Calculated properties

SnGeS$_3$ (P2$_1$/c) by HSE06 → unit cell volume 565.4 Å³, number of formula units Z 4
RhBi3 (Pnma) by r2SCAN+rVV10 → unit cell volume 431.2 Å³, number of atoms in the cell 16
YPtF$_7$ (P2$_1$/c) by r2SCAN0 → volume of the unit cell (36 atoms) 496.8 Å³
Ge$_2$MoN$_4$ (P6$_3$/mmc) by r2SCAN → unit-cell volume (Z = 2) 160.4 Å³
CaCu$_3$Pt$_4$O$_{12}$ (Im$\bar{3}$) by PBE → unit cell volume 437.2 Å³, number of formula units Z 2, volume per atom 10.93 Å³
Ta$_2$Co$_3$Ag (R$\bar{3}$m) by MACE-MPA-0 (machine-learned potential) → unit cell volume (hexagonal axes) 250.9 Å³, number of atoms in the cell 18, volume per atom 13.94 Å³
Mg3Zr2N3 (I4/mmm) by r2SCAN → unit cell volume (16 atoms) 224.6 Å³
TaCr$_5$N$_6$ (C2/m) by MACE-MPA-0 (machine-learned potential) → volume of the conventional unit cell (Z = 2) 210.1 Å³
Ga3Al2Bi5 (C2) by LDA → unit cell volume 613.3 Å³, number of atoms in the cell 20
CaAlF$_5$ (P2$_1$/m) by r2SCAN → unit cell volume (Z = 2) 187.0 Å³
RuRh6Ga (P4/mmm) by r2SCAN → volume of the conventional unit cell 109.7 Å³, number of formula units Z 1
Zn2Ag2Al (I4/mmm) by r2SCAN → volume of the unit cell 158.3 Å³, number of atoms in the cell 10
CuAlW$_2$O$_8$ (P2) by PBE+U → unit cell volume (Z = 1) 130.2 Å³
Ba$_2$Sr$_3$O$_5$ (P$\bar{3}$m1) by r2SCAN → volume of the conventional unit cell 1125 Å³, number of formula units Z 6, volume per atom 18.75 Å³
Er$_9$Fe$_{10}$Ge$_{10}$ (Immm) by r2SCAN → volume of the unit cell 1019 Å³, number of formula units Z 2, volume per atom 17.57 Å³
YIn$_3$GaN$_5$ (R3m) by PET-OMat-S (machine-learned potential) → volume of the conventional unit cell (hexagonal axes, 30 atoms) 471.0 Å³
Cu$_3$ZrO$_4$ (C2/m) by r2SCAN → cell volume V (16 atoms) 210.7 Å³
Y$_5$GaTe$_4$ (I4/m) by r2SCAN+rVV10 → unit cell volume 570.0 Å³, number of atoms in the cell 20, volume per atom 28.50 Å³
CsCl-type LiAg by r2SCAN → volume of the conventional unit cell 31.04 Å³, number of atoms in the cell 2
Zr2GeSi3N8 (R3m) by PET-MAD-S 1.6 (machine-learned potential) → volume of the conventional unit cell (hexagonal axes) 436.9 Å³, number of atoms in the cell 42
NiAlGe (F$\bar{4}$3m) by PBEsol → unit cell volume 174.1 Å³, number of atoms in the cell 12
ZrP2 (Pnma) by r2SCAN → unit cell volume (Z = 4) 202.1 Å³
HfNb$_3$WC$_5$ (R3m) by PBEsol → unit cell volume (hexagonal axes, Z = 3) 331.6 Å³
W$_4$Mo$_3$ (C2/m) by PET-OMat-S (machine-learned potential) → unit cell volume (14 atoms) 224.1 Å³, volume per atom 16.01 Å³